First-principles data

[DFT (r2SCAN)] monoclinic In4P6N12S in Cm, No. 8: ΔHf = -0.4 eV/atom
[DFT (r2SCAN)] Te20O41 in P1: calculated band-gap energy = 2.9 eV
[r²SCAN shifted to the HSE06 gap] Cu3F8 in P21/c: principal refractive index at 589 nm (axis inclined 30° to c) = 2.01, index of refraction along b at a wavelength of 589 nm = 2.49, index of refraction at 589 nm along a principal axis tilted 56° from a = 2.74
[r²SCAN with spin–orbit coupling] monoclinic Cu2ZrTeSe2 in C2/m, No. 12, holes (remark: The undoped crystal's own electrons and holes change the coefficient by 10 μV/K or more up to 10¹⁸ per cm³ at 300 K, up to 10¹⁹ at 600 K and up to 10²⁰ at 900 K, and the second set's often at heavier doping and lower temperature too. Those values hang on the gap, and on giving electrons and holes the same relaxation time. r2SCAN usually makes a gap too narrow. HSE06 gives these bands a gap of 0.57 eV): Seebeck coefficient at 600 K and a carrier concentration of 1e+18 cm⁻³ = 127 uV/K, Seebeck coefficient at 600 K and a carrier concentration of 1e+19 cm⁻³ = 207 uV/K, Seebeck coefficient at 600 K and a carrier concentration of 1e+20 cm⁻³ = 112 uV/K
[r²SCAN+rVV10 shifted to the HSE06 gap] monoclinic Ba6AsSe3S2 in C2/m, No. 12: calculated absorption onset relative to the band gap = 0.05 eV, lowest photon energy with direct absorption coefficient α_dir ≥ 10 μm⁻¹ = 1.46 eV, α_direct at λ = 589 nm = 2.0 per μm, limiting efficiency of a 0.5-micrometre-thick solar cell based on the direct absorption spectrum = 21.1 %
[r²SCAN+U+rVV10 shifted to the HSE06 gap] trigonal V2(OH)2BrCl in P3m1, No. 156: static refractive index n(0) = 1.89, ε_inf = 3.58, n at 589 nm = 1.93, long-wavelength birefringence = 0.005, birefringence (λ = 589 nm) = 0.004, V-number = 34
[DFT (r2SCAN)] Zr6Pt7Al16 in Fm-3m, (110) surface, ending in 2 Al over 2 Zr: work function φ = 4.2 eV
[DFT (r2SCAN)] D022 TaPd3 in I4/mmm, No. 139: reflectivity at 450 nm = 56 %, reflectivity at 550 nm = 53 %, reflectivity at 633 nm = 53 %, reflectivity at 650 nm = 53 %